Computed values

When PdAgTlBr₅ in C2/c is calculated with r²SCAN+rVV10, the distance to the convex hull is 56 meV per atom, the cohesive energy is 2.67 eV/atom, the N(E_F) is 0.07 per eV per atom, the band-structure Sommerfeld coefficient γ_band is 1.28 mJ/(mol K²), the density is 5.62 g/cc and the energy of formation including the spin-orbit interaction is -0.471 eV/atom.
When Cu₂PdTi₂ in P4/nmm is calculated with r2SCAN meta-GGA, the distance to the convex hull is 14 meV per atom, the cohesive energy is 4.57 eV/atom, the N(E_F) is 0.41 per eV per atom, the band-structure Sommerfeld coefficient γ_band is 4.80 mJ/(mol K²) and the density is 7.71 g/cc.
When Al₃Fe in Cmcm is calculated with r2SCAN meta-GGA, the distance to the convex hull is 28 meV per atom, the cohesive energy is 4.06 eV/atom, the N(E_F) is 0.34 per eV per atom, the band-structure Sommerfeld coefficient γ_band is 3.16 mJ/(mol K²) and the density is 4.04 g/cc. Measurements on Al3Fe (monoclinic, C2/m) find a density of 3.95 g/cm³.
When InAgY in P6̄2m is calculated with r2SCAN meta-GGA, the distance to the convex hull is 0.0 meV per atom, the cohesive energy is 3.64 eV/atom, the N(E_F) is 0.39 per eV per atom, the band-structure Sommerfeld coefficient γ_band is 2.76 mJ/(mol K²) and the density is 7.45 g/cc.
We ran r2SCAN meta-GGA on Ru₂Am₂O₇ in Fd3̄m and found that its distance to the convex hull is 2 meV per atom, its cohesive energy is 5.54 eV/atom, its N(E_F) is 0.19 per eV per atom, its band-structure Sommerfeld coefficient γ_band is 4.8 mJ/(mol K²), its density is 9.74 g/cc and its energy of formation including the spin-orbit interaction is -2.206 eV/atom.
When La₆GeAs₂S₃ in C2/m is calculated with r²SCAN+rVV10, the distance to the convex hull is 12 meV per atom, the cohesive energy is 5.77 eV/atom, the N(E_F) is 0.32 per eV per atom, the band-structure Sommerfeld coefficient γ_band is 9.1 mJ/(mol K²) and the density is 5.77 g/cc.
We ran r2SCAN meta-GGA on GaCuBa in P2₁3 and found that its distance to the convex hull is 0.0 meV per atom, its cohesive energy is 3.26 eV/atom, its N(E_F) is 0.24 per eV per atom, its band-structure Sommerfeld coefficient γ_band is 1.68 mJ/(mol K²) and its density is 5.84 g/cc.
We ran r2SCAN meta-GGA on InAuNi₄ in F4̄3m and found that its distance to the convex hull is 112 meV per atom, its cohesive energy is 4.05 eV/atom, its N(E_F) is 0.77 per eV per atom, its band-structure Sommerfeld coefficient γ_band is 10.92 mJ/(mol K²), its density is 11.56 g/cc and its energy of formation including the spin-orbit interaction is 0.013 eV/atom.
We ran r2SCAN meta-GGA on Zr₃Mn₃S₈ in R3̄m and found that its distance to the convex hull is 31 meV per atom, its cohesive energy is 5.10 eV/atom, its N(E_F) is 0.29 per eV per atom, its band-structure Sommerfeld coefficient γ_band is 9.5 mJ/(mol K²) and its density is 3.92 g/cc.
We ran r2SCAN meta-GGA on Cu₃Pd₂La in Cmmm and found that its distance to the convex hull is 0.0 meV per atom, its cohesive energy is 4.43 eV/atom, its N(E_F) is 0.33 per eV per atom, its band-structure Sommerfeld coefficient γ_band is 4.62 mJ/(mol K²) and its density is 9.08 g/cc.
When V₁₂Ge₃Si in Pmmm is calculated with r2SCAN meta-GGA, the distance to the convex hull is 0.0 meV per atom, the cohesive energy is 4.94 eV/atom, the N(E_F) is 1.20 per eV per atom, the band-structure Sommerfeld coefficient γ_band is 45.1 mJ/(mol K²) and the density is 6.77 g/cc.
When Mn₂La₂C₃ in C2/m is calculated with r2SCAN meta-GGA, the distance to the convex hull is 84 meV per atom, the cohesive energy is 5.52 eV/atom, the N(E_F) is 0.46 per eV per atom, the band-structure Sommerfeld coefficient γ_band is 7.63 mJ/(mol K²) and the density is 6.65 g/cc.
We ran r2SCAN meta-GGA on Ga₂CuIrLa in P4/nmm and found that its distance to the convex hull is 13 meV per atom, its cohesive energy is 4.78 eV/atom, its N(E_F) is 0.49 per eV per atom, its band-structure Sommerfeld coefficient γ_band is 5.75 mJ/(mol K²), its density is 9.57 g/cc and its energy of formation including the spin-orbit interaction is -0.649 eV/atom.
When Mg3Ir4Al7 in C2/m is calculated with r2SCAN meta-GGA, the distance to the convex hull is 75 meV per atom, the cohesive energy is 4.86 eV/atom, the N(E_F) is 0.31 per eV per atom, the band-structure Sommerfeld coefficient γ_band is 10.4 mJ/(mol K²), the density is 7.40 g/cc and the energy of formation including the spin-orbit interaction is -0.650 eV/atom.
We ran r²SCAN+U on NiCuLa₂O₆ in R3̄ and found that its distance to the convex hull is 23 meV per atom, its N(E_F) is 0.14 per eV per atom, its band-structure Sommerfeld coefficient γ_band is 3.2 mJ/(mol K²) and its density is 7.20 g/cc.
When Zn₂TiMg in P4/mmm is calculated with r2SCAN meta-GGA, the distance to the convex hull is 47 meV per atom, the cohesive energy is 2.51 eV/atom, the N(E_F) is 0.34 per eV per atom, the band-structure Sommerfeld coefficient γ_band is 3.24 mJ/(mol K²) and the density is 5.22 g/cc.
When Sc₄BaS₆ in Cmcm is calculated with r2SCAN meta-GGA, the distance to the convex hull is 53 meV per atom, the cohesive energy is 5.48 eV/atom, the N(E_F) is 0.43 per eV per atom, the band-structure Sommerfeld coefficient γ_band is 11.2 mJ/(mol K²) and the density is 3.68 g/cc.
We ran r2SCAN meta-GGA on AlNbFe₂ in P4/mmm and found that its distance to the convex hull is 71 meV per atom, its cohesive energy is 5.00 eV/atom, its N(E_F) is 0.37 per eV per atom, its band-structure Sommerfeld coefficient γ_band is 3.52 mJ/(mol K²) and its density is 7.08 g/cc.
When ZnAu₄Ca in Cmcm is calculated with r2SCAN meta-GGA, the distance to the convex hull is 73 meV per atom, the cohesive energy is 3.32 eV/atom, the N(E_F) is 0.35 per eV per atom, the band-structure Sommerfeld coefficient γ_band is 4.92 mJ/(mol K²), the density is 12.79 g/cc and the energy of formation including the spin-orbit interaction is -0.443 eV/atom.
We ran r²SCAN+rVV10 on Tl3YSn2Se6 in C2/m and found that its distance to the convex hull is 40 meV per atom, its cohesive energy is 3.70 eV/atom, its N(E_F) is 0.50 per eV per atom, its band-structure Sommerfeld coefficient γ_band is 14.3 mJ/(mol K²), its density is 7.01 g/cc and its energy of formation including the spin-orbit interaction is -0.781 eV/atom.
We ran r2SCAN meta-GGA on AlAg₃Ba₃ in C2/m and found that its distance to the convex hull is 39 meV per atom, its cohesive energy is 2.86 eV/atom, its N(E_F) is 0.66 per eV per atom, its band-structure Sommerfeld coefficient γ_band is 10.85 mJ/(mol K²) and its density is 5.42 g/cc.
When Hf3TaFe4 in P4/mmm is calculated with r2SCAN meta-GGA, the distance to the convex hull is 81 meV per atom, the cohesive energy is 5.83 eV/atom, the N(E_F) is 0.45 per eV per atom, the band-structure Sommerfeld coefficient γ_band is 8.48 mJ/(mol K²), the density is 12.87 g/cc and the energy of formation including the spin-orbit interaction is -0.126 eV/atom.
We ran r2SCAN meta-GGA on Ga₆Ir₅ in Immm and found that its distance to the convex hull is 17 meV per atom, its cohesive energy is 5.24 eV/atom, its N(E_F) is 0.30 per eV per atom, its band-structure Sommerfeld coefficient γ_band is 7.7 mJ/(mol K²), its density is 14.27 g/cc and its energy of formation including the spin-orbit interaction is -0.426 eV/atom.
When SrCaNi4Si2 in P-6m2 is calculated with r2SCAN meta-GGA, the distance to the convex hull is 7 meV per atom, the cohesive energy is 4.50 eV/atom, the N(E_F) is 0.56 per eV per atom, the band-structure Sommerfeld coefficient γ_band is 10.56 mJ/(mol K²) and the density is 4.96 g/cc.
We ran r2SCAN meta-GGA on Sc4Pd2PtZn in R-3m and found that its distance to the convex hull is 6 meV per atom, its cohesive energy is 4.83 eV/atom, its N(E_F) is 0.69 per eV per atom, its band-structure Sommerfeld coefficient γ_band is 12.96 mJ/(mol K²), its density is 7.54 g/cc and its energy of formation including the spin-orbit interaction is -0.891 eV/atom.
We ran r2SCAN meta-GGA on BiHo₆O₁₂ in R3̄ and found that its distance to the convex hull is 14 meV per atom, its N(E_F) is 0.42 per eV per atom, its band-structure Sommerfeld coefficient γ_band is 18.8 mJ/(mol K²), its density is 8.91 g/cc, its net non-4f magnetic moment is 1 μB per formula unit and its energy of formation including the spin-orbit interaction is -3.276 eV/atom.
When Ga₃RhSc₄ in Pmm2 is calculated with r2SCAN meta-GGA, the distance to the convex hull is 49 meV per atom, the cohesive energy is 4.49 eV/atom, the N(E_F) is 0.61 per eV per atom, the band-structure Sommerfeld coefficient γ_band is 11.60 mJ/(mol K²) and the density is 5.37 g/cc.
When NiTiAs in P6̄2m is calculated with r2SCAN meta-GGA, the distance to the convex hull is 22 meV per atom, the cohesive energy is 4.87 eV/atom, the N(E_F) is 0.17 per eV per atom, the band-structure Sommerfeld coefficient γ_band is 1.20 mJ/(mol K²) and the density is 7.33 g/cc.
We ran r2SCAN meta-GGA on Mg2Pd5ZnB2 in P4/mbm and found that its distance to the convex hull is 78 meV per atom, its cohesive energy is 4.24 eV/atom, its N(E_F) is 0.42 per eV per atom, its band-structure Sommerfeld coefficient γ_band is 10.0 mJ/(mol K²) and its density is 8.27 g/cc.
When RhCu5Au4 in P4/mmm is calculated with r2SCAN meta-GGA, the distance to the convex hull is 29 meV per atom, the cohesive energy is 3.88 eV/atom, the N(E_F) is 0.46 per eV per atom, the band-structure Sommerfeld coefficient γ_band is 10.8 mJ/(mol K²), the density is 14.17 g/cc and the energy of formation including the spin-orbit interaction is -0.030 eV/atom.
When Ir₉CrW₂ in P4/mmm is calculated with r2SCAN meta-GGA, the distance to the convex hull is 16 meV per atom, the cohesive energy is 7.27 eV/atom, the N(E_F) is 0.51 per eV per atom, the band-structure Sommerfeld coefficient γ_band is 14.3 mJ/(mol K²), the density is 20.75 g/cc and the energy of formation including the spin-orbit interaction is -0.307 eV/atom.
We ran r2SCAN meta-GGA on PtPd in Pmmn and found that its distance to the convex hull is 15 meV per atom, its cohesive energy is 4.92 eV/atom, its N(E_F) is 1.34 per eV per atom, its band-structure Sommerfeld coefficient γ_band is 6.32 mJ/(mol K²), its density is 16.55 g/cc and its energy of formation including the spin-orbit interaction is -0.030 eV/atom.